DFT results

We ran r2SCAN+rVV10 on Ag5MnCl12 in C2/m and found that its cell volume V (36 atoms) is 831.6 Å³.